| Compound | Symmetry | Functional | Remark | Formation energy from the elements [eV per atom] | measured |
|---|---|---|---|---|---|
| Co5NiPd4 | P3m1 | PET-OMat-S (machine-learned potential) | - | 0.08 | - |
| rock salt thorium mononitride | Fm-3m | r²SCAN | - | -1.73 | formation enthalpy -93.5 kcal/mol (single crystal, 298 K) |
| VCrB | Cmcm | r²SCAN | - | -0.53 | - |
| CaGe2NbO7 | C2 | r²SCAN | - | -2.38 | - |
| Co7IrNi2 | C2/m | r²SCAN | - | 0.04 | - |
| CdGaInO4 | Imma | HSE | doubtful: it includes the strain energy of another functional's geometry | -1.62 | - |
| Ge2MnO6 | P42/mnm | HSE | - | -1.67 | - |
| monoclinic chlorate of potash | - | r²SCAN | - | -0.76 | formation enthalpy -93.5 kcal/mol (298 K) |
| BiGa2O4 | I41/amd | r²SCAN | - | -1.66 | - |
| Be4Pt5Ti | P4/mmm | r²SCAN | - | -0.84 | - |
| CdGeNa2Se4 | I-4 | r2SCAN+D3(BJ)-ATM | doubtful: it includes the strain energy of another functional's geometry | -0.84 | - |
| InN4Sr8 | R-3m | r²SCAN | - | -0.62 | - |
| Na4CuAgAs2 | C2/m | r2SCAN+rVV10 | - | -0.46 | - |
| AlOI (aluminum oxyiodide) | Pca21 | r2SCAN+rVV10 | - | -2.13 | - |
| CdCl2-type magnesium chloride | - | r²SCAN | - | -2.16 | formation enthalpy -642 kJ/mol, or -2.22 eV/atom (CdCl2 type) |
| Pt2S3Se3Zr | P3m1 | r2SCAN+rVV10 | doubtful: it includes the strain energy of another functional's geometry | -0.88 | - |
| BaRh2Sb | R-3m | HSE | - | -0.76 | - |
| BaScSr4 | Amm2 | r²SCAN | - | 0.24 | - |
| Al3GaIrSr | Pmma | r²SCAN | - | -0.62 | - |
| ScSe3Y | C2/m | r2SCAN+rVV10 | - | -2.06 | - |
| Li3Ti3Ir3SnSi2 | Imm2 | GGA-PBEsol | - | -0.81 | - |
| CPt4Ta3 | P4/nmm | r²SCAN | - | -0.72 | - |
| GaRhZr | P-6m2 | SevenNet-l3i5 (machine-learned potential) | - | -0.73 | - |
| Al3InLa4 | C2/m | GGA-PBEsol | - | -0.44 | - |